Simulation summary

compound, symmetry, method, result
rhombohedral TlAsO3, No. 148, r2SCAN+rVV10, elastic constant (C15) -6.5 GPa
monoclinic CuNiP2O7, No. 5, r2SCAN+U and HSE06, elastic constant (C11) 183 GPa; elastic constant (C12) 67.2 GPa; elastic constant (C13) 92.4 GPa; elastic constant (C22) 272 GPa; elastic constant (C23) 139 GPa; elastic constant (C33) 237 GPa
monoclinic Nb2PtSe2S4, No. 12, r2SCAN+rVV10, elastic constant (C11) 41.9 GPa; elastic constant (C12) 12.0 GPa; elastic constant (C13) 22.3 GPa; elastic constant (C22) 165 GPa; elastic constant (C23) 28.3 GPa; elastic constant (C33) 166 GPa
MnAlO(PO4), P21/c, r2SCAN+U, elastic constant (C44) 41.9 GPa; elastic constant (C55) 27.4 GPa; elastic constant (C66) 48.4 GPa; elastic constant (C15) 7.9 GPa; elastic constant (C25) -0.7 GPa; elastic constant (C35) 17.9 GPa
monoclinic ZrNb5C5, No. 12, r²SCAN, elastic constant (C44) 142 GPa; elastic constant (C55) 178 GPa; elastic constant (C66) 138 GPa; elastic constant (C15) -24.1 GPa; elastic constant (C25) -0.4 GPa; elastic constant (C35) 25.8 GPa
double perovskite Sr2HoRuO6, -, r²SCAN, elastic constant (C46) 4.4 GPa
tetragonal TiAl3, No. 139, r²SCAN, elastic constant (C11) 220 GPa; elastic constant (C12) 80.4 GPa; elastic constant (C13) 52.4 GPa; elastic constant (C33) 231 GPa; elastic constant (C44) 99.5 GPa; elastic constant (C66) 128 GPa
monoclinic AsSeI, No. 14, r2SCAN+rVV10, elastic constant (C11) 26.9 GPa; elastic constant (C12) 4.0 GPa; elastic constant (C13) 11.8 GPa; elastic constant (C22) 23.3 GPa; elastic constant (C23) 11.9 GPa; elastic constant (C33) 38.7 GPa
orthorhombic Ba3InGaSn2, No. 44, r²SCAN, elastic constant (C44) 16.2 GPa; elastic constant (C55) 16.3 GPa; elastic constant (C66) 28.8 GPa
rhombohedral NiTe6O13, No. 148, r2SCAN+U, elastic constant (C15) -6.6 GPa
triclinic Ca4Ti4O11, No. 1, r2SCAN+U, elastic constant (C24) -8.7 GPa; elastic constant (C25) -3.8 GPa; elastic constant (C26) 11.7 GPa; elastic constant (C34) 5.6 GPa; elastic constant (C35) 9.0 GPa; elastic constant (C36) 11.1 GPa
triclinic C14H18BrClN2, No. 2, r2SCAN+rVV10, elastic constant (C44) 5.6 GPa; elastic constant (C55) 5.1 GPa; elastic constant (C66) 7.9 GPa; elastic constant (C14) -1.6 GPa; elastic constant (C15) -2.3 GPa; elastic constant (C16) 2.8 GPa
hexagonal Ca3BiN, No. 194, r2SCAN+rVV10, elastic constant (C11) 90.6 GPa; elastic constant (C12) 20.6 GPa; elastic constant (C13) 8.5 GPa; elastic constant (C33) 121 GPa; elastic constant (C44) 9.4 GPa
monoclinic La2Al2Ge3, No. 12, r²SCAN, elastic constant (C11) 133 GPa; elastic constant (C12) 37.9 GPa; elastic constant (C13) 47.7 GPa; elastic constant (C22) 117 GPa; elastic constant (C23) 61.1 GPa; elastic constant (C33) 93.9 GPa
tetragonal TiAu4, No. 87, r²SCAN, elastic constant (C16) -1.6 GPa
C7H5ONS, P21, r2SCAN+rVV10, elastic constant (C44) 2.8 GPa; elastic constant (C55) 5.9 GPa; elastic constant (C66) 4.8 GPa; elastic constant (C15) 0.2 GPa; elastic constant (C25) 0.1 GPa; elastic constant (C35) -5.8 GPa
monoclinic TmMoO4Cl, No. 12, r²SCAN, elastic constant (C11) 164 GPa; elastic constant (C12) 47.9 GPa; elastic constant (C13) 71.8 GPa; elastic constant (C22) 170 GPa; elastic constant (C23) 28.5 GPa; elastic constant (C33) 133 GPa
Ti3NiRh2, P4/mmm, r²SCAN, elastic constant (C11) 248 GPa; elastic constant (C12) 157 GPa; elastic constant (C13) 176 GPa; elastic constant (C33) 240 GPa; elastic constant (C44) 51.7 GPa; elastic constant (C66) 55.4 GPa
monoclinic Cu2Au2Zn, No. 12, r²SCAN, elastic constant (C46) -11.0 GPa
C8H18Cl2N2O2Zn, P-1, r2SCAN+rVV10, elastic constant (C44) 9.9 GPa; elastic constant (C55) 5.4 GPa; elastic constant (C66) 4.5 GPa; elastic constant (C14) -3.4 GPa; elastic constant (C15) 1.2 GPa; elastic constant (C16) -2.0 GPa
orthorhombic LaPdGa, No. 62, r²SCAN, elastic constant (C44) 34.7 GPa; elastic constant (C55) 21.4 GPa; elastic constant (C66) 20.7 GPa
Y5Zn4Ga, P4/mmm, r²SCAN, elastic constant (C11) 104 GPa; elastic constant (C12) 45.8 GPa; elastic constant (C13) 49.2 GPa; elastic constant (C33) 104 GPa; elastic constant (C44) 53.3 GPa; elastic constant (C66) 51.2 GPa
NaCuPO4, P212121, r2SCAN and HSE06, elastic constant (C44) 36.1 GPa; elastic constant (C55) 41.5 GPa; elastic constant (C66) 40.3 GPa
tetragonal BaSr8Ca4, No. 87, r²SCAN, elastic constant (C16) -4.1 GPa